Calculated properties

When NaSn₂Sb₂ (#166) is calculated with r2SCAN+rVV10, the highest NQR line (Sb) is 26.2 MHz. We ran r2SCAN+U on Ba2CeFeO6 (Fm-3m) and found that its highest NQR line (O) is 1.11 MHz.